[r2SCAN with HSE06 band edges] AlF3 (P4/nmm), interstitial Al: charge-state transition level (3+/2+) referenced to the VBM = 5.21 eV, charge-state transition level (3+/2+) under the CBM = 4.82 eV, charge-state transition level (2+/+) referenced to the VBM = 5.42 eV, charge-state transition level (2+/+) under the CBM = 4.61 eV, charge-state transition level (+/0) referenced to the VBM = 7.99 eV, charge-state transition level (+/0) under the CBM = 2.04 eV